Computed values

According to r²SCAN+rVV10, La4YP5 in I4/m has a permittivity at 633 nm (ε1) of 8.3 and a permittivity at 633 nm (ε2) of 8.4.
According to PBEsol+DMFT, NbCoSi in F-43m (+1.5% [111] uniaxial strain) has a largest lasting moment of a d shell in the paramagnet of 0.042 μB and a largest instantaneous moment of a d shell of 1.717 μB.